Calculated properties

LDA predicts that a 2D sheet of TiSn₂S₆ in C2/m, monoclinic (2-layer) has a cleavage energy of 0.3 J/m^2.

rev-vdW-DF2 gives a sheet of WMoSe4 in Pmmn (1 layer) a cleavage energy of 0.4 J/m^2.

PBE+D3(BJ) predicts that a 2D sheet of FeOCl-type TiNI (1-layer) has a cleavage energy of 0.3 J/m^2.

LDA predicts that a sheet of α-GeSe in Pnma (2 layers) has a cleavage energy of 0.5 J/m^2.

PET-MAD-S 1.6+D3(BJ) (machine-learned potential) gives a 2D sheet of brucite-type H₂ZnO₂ (2-layer) a cleavage energy of 0.6 J/m^2.

rev-vdW-DF2 predicts that a 2D sheet of BN in Fmm2, orthorhombic (3-layer) has a cleavage energy of 0.4 J/m^2.

PBE+D3(BJ) gives a 2D sheet of WSTe in R3m, rhombohedral (1-layer) a cleavage energy of 0.7 J/m^2.

PBE+D3(BJ) predicts that a 2D sheet of BiInSe₃ in R3m, rhombohedral (1-layer) has a cleavage energy of 0.4 J/m^2.

rev-vdW-DF2 gives a 2D sheet of ordered MnPS₁.₅Te₁.₅ in Cm, monoclinic (2-layer) a cleavage energy of 0.3 J/m^2.

LDA gives a 2D sheet of γ-InSe in R3m, rhombohedral (3-layer) a cleavage energy of 0.2 J/m^2.

r²SCAN+D3(BJ) gives a sheet of WMoTe4 in Cm (1 layer) a cleavage energy of 0.4 J/m^2.

PBE+D3(BJ) gives a 2D sheet of BiSbI₆ in P312, trigonal (1-layer) a cleavage energy of 0.2 J/m^2.

PBE+D3(BJ) gives a 2D sheet of α-GaTe (3-layer) a cleavage energy of 0.3 J/m^2.

PBE+D3(BJ) predicts that a 2D sheet of WSeTe in Pnma, orthorhombic (1-layer) has a cleavage energy of 0.6 J/m^2.

r²SCAN+D3(BJ) gives a 2D sheet of MoSSe in Cm, monoclinic (2-layer) a cleavage energy of 0.4 J/m^2.

rev-vdW-DF2 predicts that a 2D sheet of Ge₂SbAlS₅ in P3m1, trigonal (2-layer) has a cleavage energy of 0.4 J/m^2.

PBE+D3(BJ) predicts that a 2D sheet of BiSbTe₃ in P2₁/m, monoclinic (1-layer) has a cleavage energy of 0.5 J/m^2.

PBE+D3(BJ) predicts that a 2D sheet of NbSe₂ in P6₃/mmc, hexagonal (2-layer) has a cleavage energy of 0.6 J/m^2.

PBE+D3(BJ) gives a sheet of ScBiSb2Te6 in Pm (1 layer) a cleavage energy of 0.4 J/m^2.

PET-MAD-S 1.6+D3(BJ) (machine-learned potential) predicts that a sheet of 3R-MoS2 in R3m (1 layer) has a cleavage energy of 0.5 J/m^2.

r²SCAN+rVV10 predicts that a 2D sheet of BiTeI in P3m1, trigonal (3-layer) has a cleavage energy of 0.3 J/m^2.

PBE+D3(BJ) predicts that a 2D sheet of α-PtO₂ in P6₃mc, hexagonal (4-layer) has a cleavage energy of 0.5 J/m^2.

PBE+D3(BJ) gives a 2D sheet of TiS₂ in P3̄m1, trigonal (5-layer) a cleavage energy of 0.6 J/m^2.

PBE+D3(BJ) gives a sheet of NbMoS2Se2 in Pm (1 layer) a cleavage energy of 0.6 J/m^2.